{"compound": "HfW2TiO8", "space_group": "Pmmm", "method": "r2SCAN", "volume of the conventional unit cell [Å³]": 137.2, "number of formula units Z": 1}
{"compound": "hafnium indium carbide MAX phase", "method": "PBEsol", "volume of the conventional unit cell (8 atoms) [Å³]": 137.8}
{"compound": "K4SeS5", "space_group": "Cm, No. 8", "method": "PBEsol", "volume of the conventional unit cell [Å³]": 527.4, "number of formula units Z": 2}
{"compound": "ZrTiGe2S8", "space_group": "Immm, No. 71", "method": "MACE-MPA-0 (machine-learned potential)", "volume of the conventional unit cell [Å³]": 494.0, "number of atoms in the cell": 24}
{"compound": "CaPr2Ni2", "space_group": "P4/mbm, No. 127", "method": "r2SCAN", "volume of the conventional unit cell (Z = 2) [Å³]": 243.8}
{"compound": "GeBiGaTe4", "space_group": "I-4m2, No. 119", "method": "PET-OMAD-S (machine-learned potential)", "volume of the conventional unit cell (14 atoms) [Å³]": 407.9, "volume per atom [Å³]": 29.14}
{"compound": "Li3Pb", "space_group": "Fm-3m", "method": "PBEsol", "volume of the conventional unit cell (Z = 4) [Å³]": 288.7}
{"compound": "hexagonal diamond elemental tin", "method": "revPBE", "volume of the conventional unit cell [Å³]": 152.4, "number of atoms in the cell": 4}
{"compound": "SrFe2TiO6", "space_group": "R32, No. 155", "method": "PBEsol", "remark": "not the ground state", "volume of the conventional unit cell (hexagonal axes) [Å³]": 311.7, "number of formula units Z": 3}
{"compound": "elemental chlorine", "space_group": "Cmce, No. 64", "method": "r2SCAN+rVV10", "volume of the conventional unit cell (8 atoms) [Å³]": 204.4, "volume per atom [Å³]": 25.55}
{"compound": "Sc4AsS2", "space_group": "Pnma, No. 62", "method": "r2SCAN", "volume of the conventional unit cell [Å³]": 531.4, "number of formula units Z": 4, "volume per atom [Å³]": 18.98}
{"compound": "Ba2SrMgAg2", "space_group": "I4/mmm, No. 139", "method": "PBEsol", "volume of the conventional unit cell (Z = 4) [Å³]": 789.1}